Computed values

At the DFT-HSE06 level, the (11-20) face of As1 Ga3 In1 P3 [R3m] (9.9-Å-thick slab) shows a theoretical band gap of 1.52 eV.
At the r2SCAN with HSE06 band edges level, a V_O center in Al2 O5 Sr2 [Ima2] (growth environment most conducive to this defect, lattice site 8c (0.01, 0.75, 0.25)) (remark: further charges may be stable) shows a formation energy with Fermi level in mid gap of -0.56 eV.
According to DFT-HSE06, a Sn_In center in In2 S3 [R-3c] has a transition level above valence band (+1/0) of 1.39 eV and a transition level below conduction band (+1/0) of 0.00 eV.
At the DFT-r2SCAN level, S1 Sc4 Se3 [Cmmm] shows a resistivity times mean free path along worst axis of 25.6 ×10⁻¹⁶ Ω m².
At the r2SCAN+rVV10 level, Cs2KEuCl6 [Fm-3m] shows a site moments (Eu) of 6.10 μB and a site moments (Cl) of -0.03 μB.
At the r2SCAN+U+rVV10 level, CsV(C2O4)2·6H2O [C2/m] shows a field gradient Vzz (Cs) of -7.37 ×10²¹ V/m², a field gradient's asymmetry (Cs) of 0.54, a quadrupole coupling size (Cs) of 0.611 MHz, a highest NQR line (Cs) of 0.127 MHz, a field gradient Vzz (V) of -8.36 ×10²¹ V/m² and a field gradient's asymmetry (V) of 0.77.
According to r2SCAN+rVV10 shifted to the HSE06 gap, Na3NbSe4 [P-43m] has a refractive index at long wavelengths of 1.83, an electronic permittivity of 3.34, a refractive index at 589 nm of 1.94, a Abbe number of 8.4, an onset of direct absorption at 1 per μm of 3.42 eV and a theoretical onset above band gap of 0.19 eV.
According to PET-OMAD-S (machine-learned potential), Cu1 Ga1 Lu1 [P63/mmc] has a formation energy of -0.47 eV per atom.
At the DFT-r2SCAN level, AmCm3Zr4O14 [R-3m] shows an energy above hull of 1 meV/atom, a cohesive energy of 7.09 eV/atom, a density of 8.59 g/cm³, a net moment of 1 μB per formula unit and a formation energy with spin-orbit coupling of -3.625 eV/atom.
At the DFT-r2SCAN level, Sr2IrPt3In4 [P-4m2] (at 1.5 GPa) shows a density of 10.37 g/cm³, a mean distance to the nearest neighbour of 2.815 Å and a change in volume of -1.599 %.
At the r2SCAN shifted to the HSE06 gap level, KCuPdF6 [P2] shows a theoretical onset above band gap of 0.03 eV, an onset of direct absorption at 10 per μm of 3.93 eV, a direct absorption at 589 nm of 1.8 per μm and an efficiency of an ideal solar cell 0.5 μm thick by direct absorption of 12.3 %.
At the DFT-PBEsol level, Au1 Ru1 Si2 Sr2 [P-4m2] shows a resistivity times mean free path, ρλ (in the basal plane) of 26.61 10⁻¹⁶ Ω m², a resistivity times mean free path, ρλ (along c) of 25.76 10⁻¹⁶ Ω m², a Poisson's ratio (Hill average) of 0.160, a longitudinal speed of sound in a polycrystal of 3.431 km/s, a transverse speed of sound in a polycrystal of 2.182 km/s and an elastic Debye temperature of 250.6 K.